{"compound": "Cu2SiSe2S", "space_group": "Cmc21", "method": "r2SCAN", "conventional cell volume (24 atoms) [Å³]": 467.8, "volume per atom [Å³]": 19.49}
{"compound": "AlH2Cl", "space_group": "C2/m", "method": "r²SCAN+D4", "conventional cell volume [Å³]": 333.6, "number of atoms in the cell": 16, "volume per atom [Å³]": 20.85}
{"compound": "ScIn2GaO6 (scandium indium gallium oxide)", "space_group": "R3", "method": "LDA", "conventional cell volume (hexagonal axes, Z = 3) [Å³]": 341.2, "volume per atom [Å³]": 11.37}
{"compound": "CdSnAs2 (cadmium tin arsenide)", "space_group": "P-4m2", "method": "r2SCAN", "conventional cell volume (Z = 1) [Å³]": 113.5}
{"compound": "PtMoS4", "space_group": "P2/m", "method": "rev-vdW-DF2", "conventional cell volume [Å³]": 111.4, "number of formula units Z": 1}
{"compound": "ZrVH4 (zirconium vanadium hydride)", "space_group": "R-3m", "method": "PET-OMat-S (machine-learned potential)", "conventional cell volume (hexagonal axes) [Å³]": 140.7, "number of atoms in the cell": 18}
{"compound": "YAsV2O8", "space_group": "I-4m2", "method": "r2SCAN", "conventional cell volume [Å³]": 304.3, "number of formula units Z": 2}
{"compound": "Mg3P2 (magnesium phosphide)", "space_group": "Pn-3m", "method": "PBE+D3", "conventional cell volume (10 atoms) [Å³]": 217.2, "volume per atom [Å³]": 21.72}